Simulation summary

formula	symmetry	experimental value	functional	remark	formation energy [eV/atom]
MgAs2	I4122	-	HSE06	doubtful: it includes the strain energy of another functional's geometry	-0.43
Rb2CoPd2S4	No. 69	-	r2SCAN+rVV10	-	-0.83
rock-salt muriate of potash	No. 225	formation enthalpy = -436 kJ/mol (standard enthalpy)	HSE06	-	-2.09
Sr2Ca3Zn2	No. 12	-	PBEsol	-	-0.09
AgCu2Sn4	No. 12	-	PET-OMat-S (machine-learned potential)	-	0.03
HfNbCoSi2	No. 12	-	PBEsol	-	-0.84
NiPtSb2	No. 164	-	HSE06	-	-0.45
InB3P2Sb2	No. 5	-	r2SCAN	-	0.16